Calculated properties

1. Ag6W3O8(TeO3)4 (C2/c), Te-on-W antisite defect (Te(W)), 8f site at (0.16, 0.31, 0.34): r²SCAN with HSE06 band edges ZPL of the conduction-band-to-defect transition (initial charge state -1) 2.17 eV, E_rel (e⁻ capture at q = -1) 1.18 eV, mean energy of the phonons coupled to electron capture by a center of charge -1 52 meV, classical activation energy for non-radiative electron capture by a centre of charge -1 0.21 eV, luminescence band maximum for radiative capture of an electron by the defect with charge -1 0.99 eV, emission bandwidth at 300 K for electron capture by a center of charge -1 0.67 eV
2. LuNbO4 (lutetium niobate) (P2/c), Cl substituting for O (Cl(O)), at (x, y, z) = (0.25, 0.07, 0.59), Wyckoff 4g: r²SCAN with HSE06 band edges (remark: further charges may be stable) zero-phonon transition energy for hole capture by the q = 0 defect 3.95 eV, relaxation energy E_rel (hole capture, initial charge 0) 0.73 eV, average phonon energy ⟨ħω⟩ for hole trapping at a defect of charge 0 73 meV, Huang–Rhys factor (lower bound) for hole capture in the 0 charge state 10.0, classical barrier ΔEb for non-radiative hole capture in the 0 charge state 3.55 eV, luminescence band maximum for radiative capture of a hole by the defect with charge 0 3.22 eV
3. Li3AlF6 (Pna21), Mg on Al's site: r²SCAN with HSE06 band edges (remark: further charges may be stable) ZPL of the conduction-band-to-defect transition (initial charge state 0) 7.38 eV, E_rel (e⁻ capture at q = 0) 2.17 eV, mean energy of the phonons coupled to electron capture by a center of charge 0 55 meV, Huang–Rhys factor (lower bound) for electron capture in the 0 charge state 39.3, classical activation energy for non-radiative electron capture by a centre of charge 0 3.11 eV, luminescence band maximum for radiative capture of an electron by the defect with charge 0 5.20 eV
4. BaBiSbO6 (P-31c), Sb vacancy: r²SCAN with HSE06 band edges ZPL of the conduction-band-to-defect transition (initial charge state +2) 1.94 eV, E_rel (e⁻ capture at q = +2) 0.79 eV, mean energy of the phonons coupled to electron capture by a center of charge +2 50 meV, Huang–Rhys factor (lower bound) for electron capture in the +2 charge state 15.9, classical activation energy for non-radiative electron capture by a centre of charge +2 0.42 eV, luminescence band maximum for radiative capture of an electron by the defect with charge +2 1.15 eV
5. Ca4Ta2O9 (P21/c), interstitial Ca: r²SCAN with HSE06 band edges (remark: further charges may be stable) zero-phonon transition energy for hole capture by the q = +1 defect 4.68 eV, relaxation energy E_rel (hole capture, initial charge +1) 0.99 eV, average phonon energy ⟨ħω⟩ for hole trapping at a defect of charge +1 77 meV, Huang–Rhys factor (lower bound) for hole capture in the +1 charge state 12.8, classical barrier ΔEb for non-radiative hole capture in the +1 charge state 3.46 eV, luminescence band maximum for radiative capture of a hole by the defect with charge +1 3.69 eV
6. Rb2TbScTe4 (P2/m), missing Te atom (v(Te)), 2n position, fractional coordinates 0.28, 0.5, 0.31: r²SCAN+rVV10 with HSE06 band edges (remark: further charges may be stable) zero-phonon transition energy for hole capture by the q = +1 defect 1.01 eV, average phonon energy ⟨ħω⟩ for hole trapping at a defect of charge +1 18 meV
7. Ba2MgBi2 (Cmc21), missing Bi atom (v(Bi)), site at 0 0.44 0.79, multiplicity 4, Wyckoff letter a: r²SCAN+rVV10 with HSE06 band edges ZPL of the conduction-band-to-defect transition (initial charge state +2) 0.54 eV, E_rel (e⁻ capture at q = +2) 0.20 eV, mean energy of the phonons coupled to electron capture by a center of charge +2 15 meV, Huang–Rhys factor (lower bound) for electron capture in the +2 charge state 13.8, classical activation energy for non-radiative electron capture by a centre of charge +2 0.14 eV, luminescence band maximum for radiative capture of an electron by the defect with charge +2 0.33 eV
8. PbB4O7 (Pmn21), Tl on Pb's site: r²SCAN with HSE06 band edges ZPL of the conduction-band-to-defect transition (initial charge state 0) 3.95 eV, E_rel (e⁻ capture at q = 0) 0.94 eV, mean energy of the phonons coupled to electron capture by a center of charge 0 86 meV, Huang–Rhys factor (lower bound) for electron capture in the 0 charge state 11.0, classical activation energy for non-radiative electron capture by a centre of charge 0 2.40 eV, luminescence band maximum for radiative capture of an electron by the defect with charge 0 3.01 eV
9. β-zinc oxalate, N substituting for O (N(O)), reduced coordinates (0.2, 0.2, 0.82), position 4e: r²SCAN with HSE06 band edges (remark: further charges may be stable) ZPL of the conduction-band-to-defect transition (initial charge state 0) 3.34 eV, E_rel (e⁻ capture at q = 0) 1.11 eV, mean energy of the phonons coupled to electron capture by a center of charge 0 75 meV, Huang–Rhys factor (lower bound) for electron capture in the 0 charge state 14.8, classical activation energy for non-radiative electron capture by a centre of charge 0 1.11 eV, luminescence band maximum for radiative capture of an electron by the defect with charge 0 2.23 eV
10. Lu2WO6 (P212121), Cl substituting for O (Cl(O)), site at 0.18 0.64 0.82, multiplicity 4, Wyckoff letter a: r²SCAN with HSE06 band edges zero-phonon transition energy for hole capture by the q = 0 defect 3.92 eV, relaxation energy E_rel (hole capture, initial charge 0) 0.97 eV, average phonon energy ⟨ħω⟩ for hole trapping at a defect of charge 0 75 meV, Huang–Rhys factor (lower bound) for hole capture in the 0 charge state 12.9, classical barrier ΔEb for non-radiative hole capture in the 0 charge state 2.25 eV, luminescence band maximum for radiative capture of a hole by the defect with charge 0 2.95 eV
11. Sr3AlP3 (Cmce), missing Sr atom (v(Sr)), 8f site at (0, 0.17, 0.15): r²SCAN+rVV10 with HSE06 band edges ZPL of the conduction-band-to-defect transition (initial charge state -1) 1.10 eV, E_rel (e⁻ capture at q = -1) 0.34 eV, mean energy of the phonons coupled to electron capture by a center of charge -1 28 meV, Huang–Rhys factor (lower bound) for electron capture in the -1 charge state 12.1, classical activation energy for non-radiative electron capture by a centre of charge -1 0.42 eV, luminescence band maximum for radiative capture of an electron by the defect with charge -1 0.76 eV
12. garnet-type Ca3Zn3Te2O12, Te-on-Zn antisite defect (Te(Zn)): r²SCAN with HSE06 band edges (remark: further charges may be stable) zero-phonon transition energy for hole capture by the q = +1 defect 2.96 eV, relaxation energy E_rel (hole capture, initial charge +1) 1.25 eV, average phonon energy ⟨ħω⟩ for hole trapping at a defect of charge +1 57 meV, Huang–Rhys factor (lower bound) for hole capture in the +1 charge state 21.8, classical barrier ΔEb for non-radiative hole capture in the +1 charge state 0.59 eV, luminescence band maximum for radiative capture of a hole by the defect with charge +1 1.71 eV
13. Sn(PF6)F (P1), F interstitial (F(i)): r²SCAN+rVV10 with HSE06 band edges ZPL of the conduction-band-to-defect transition (initial charge state 0) 3.73 eV, E_rel (e⁻ capture at q = 0) 1.95 eV, mean energy of the phonons coupled to electron capture by a center of charge 0 53 meV, Huang–Rhys factor (lower bound) for electron capture in the 0 charge state 37.1, classical activation energy for non-radiative electron capture by a centre of charge 0 0.41 eV, luminescence band maximum for radiative capture of an electron by the defect with charge 0 1.78 eV
14. Li8N2Te (I41md), C substituting for N (C(N)): r²SCAN with HSE06 band edges zero-phonon transition energy for hole capture by the q = -1 defect 1.96 eV, relaxation energy E_rel (hole capture, initial charge -1) 0.56 eV, average phonon energy ⟨ħω⟩ for hole trapping at a defect of charge -1 66 meV, Huang–Rhys factor (lower bound) for hole capture in the -1 charge state 8.6, classical barrier ΔEb for non-radiative hole capture in the -1 charge state 0.86 eV, luminescence band maximum for radiative capture of a hole by the defect with charge -1 1.39 eV
15. MgZnTe2 (P-4m2), missing Zn atom (v(Zn)): r²SCAN+rVV10 with HSE06 band edges (remark: further charges may be stable) ZPL of the conduction-band-to-defect transition (initial charge state -1) 1.40 eV, E_rel (e⁻ capture at q = -1) 0.37 eV, mean energy of the phonons coupled to electron capture by a center of charge -1 22 meV, Huang–Rhys factor (lower bound) for electron capture in the -1 charge state 17.1, classical activation energy for non-radiative electron capture by a centre of charge -1 0.71 eV, luminescence band maximum for radiative capture of an electron by the defect with charge -1 1.03 eV
16. C6H4Ag2N2O5 (P21/c), H vacancy, site 4e at 0.16 0.51 0.37: r²SCAN+rVV10 with HSE06 band edges zero-phonon transition energy for hole capture by the q = -1 defect 1.57 eV
17. Ga4As3P (P-43m), vanadium substituting for Ga: r²SCAN with HSE06 band edges zero-phonon transition energy for hole capture by the q = -1 defect 1.27 eV, relaxation energy E_rel (hole capture, initial charge -1) 0.16 eV, average phonon energy ⟨ħω⟩ for hole trapping at a defect of charge -1 23 meV, Huang–Rhys factor (lower bound) for hole capture in the -1 charge state 6.8, classical barrier ΔEb for non-radiative hole capture in the -1 charge state 1.99 eV, luminescence band maximum for radiative capture of a hole by the defect with charge -1 1.11 eV
18. Li2PdO2 (Immm), F substituting for O (F(O)): r²SCAN with HSE06 band edges zero-phonon transition energy for hole capture by the q = 0 defect 1.67 eV, relaxation energy E_rel (hole capture, initial charge 0) 0.69 eV, average phonon energy ⟨ħω⟩ for hole trapping at a defect of charge 0 49 meV, Huang–Rhys factor (lower bound) for hole capture in the 0 charge state 14.2, classical barrier ΔEb for non-radiative hole capture in the 0 charge state 0.35 eV, luminescence band maximum for radiative capture of a hole by the defect with charge 0 0.99 eV
19. CuAu-ordered GaAlAs2, missing As atom (v(As)): r²SCAN with HSE06 band edges (remark: further charges may be stable) zero-phonon transition energy for hole capture by the q = 0 defect 1.00 eV, relaxation energy E_rel (hole capture, initial charge 0) 0.35 eV, average phonon energy ⟨ħω⟩ for hole trapping at a defect of charge 0 21 meV, Huang–Rhys factor (lower bound) for hole capture in the 0 charge state 17.2, classical barrier ΔEb for non-radiative hole capture in the 0 charge state 0.30 eV, luminescence band maximum for radiative capture of a hole by the defect with charge 0 0.65 eV
20. Cs2C2O4 (cesium oxalate) (P21/c), interstitial H (H(i)): r²SCAN with HSE06 band edges ZPL of the conduction-band-to-defect transition (initial charge state 0) 3.20 eV, E_rel (e⁻ capture at q = 0) 3.04 eV
21. Ruddlesden-Popper Sr2SnO4 (I4/mmm), interstitial O: r²SCAN with HSE06 band edges zero-phonon transition energy for hole capture by the q = -2 defect 2.32 eV, relaxation energy E_rel (hole capture, initial charge -2) 1.05 eV, average phonon energy ⟨ħω⟩ for hole trapping at a defect of charge -2 33 meV, Huang–Rhys factor (lower bound) for hole capture in the -2 charge state 31.6, classical barrier ΔEb for non-radiative hole capture in the -2 charge state 0.39 eV, luminescence band maximum for radiative capture of a hole by the defect with charge -2 1.27 eV
22. BiMgVO5 (P21/c), Li substituting for Mg (Li(Mg)): r²SCAN with HSE06 band edges ZPL of the conduction-band-to-defect transition (initial charge state 0) 3.50 eV, E_rel (e⁻ capture at q = 0) 1.39 eV, mean energy of the phonons coupled to electron capture by a center of charge 0 49 meV, Huang–Rhys factor (lower bound) for electron capture in the 0 charge state 28.5, classical activation energy for non-radiative electron capture by a centre of charge 0 0.80 eV, luminescence band maximum for radiative capture of an electron by the defect with charge 0 2.11 eV
23. molybdite (molybdenum trioxide), missing O atom (v(O)), crystallographic site 4c, frac. coords. [0.23, 0.25, 0.03]: HSE06 (remark: further charges may be stable) zero-phonon transition energy for hole capture by the q = +1 defect 2.09 eV, relaxation energy E_rel (hole capture, initial charge +1) 0.53 eV, average phonon energy ⟨ħω⟩ for hole trapping at a defect of charge +1 93 meV, Huang–Rhys factor (lower bound) for hole capture in the +1 charge state 5.7, classical barrier ΔEb for non-radiative hole capture in the +1 charge state 1.14 eV, luminescence band maximum for radiative capture of a hole by the defect with charge +1 1.56 eV
24. MgTi2O2(PO4)2 (P21/c), missing O atom (v(O)), reduced coordinates (0.23, 0.16, 1.0), position 4e: r²SCAN with HSE06 band edges (remark: further charges may be stable) zero-phonon transition energy for hole capture by the q = +1 defect 3.59 eV, average phonon energy ⟨ħω⟩ for hole trapping at a defect of charge +1 90 meV, luminescence band maximum for radiative capture of a hole by the defect with charge +1 2.65 eV